formula & functional & incompressibility K [GPa] & measured \\
\hline
B2 cesium bromide & r2SCAN+rVV10 & 18.1 & bulk modulus 15.8 GPa (single crystal, 286 K, from single-crystal elastic constants) \\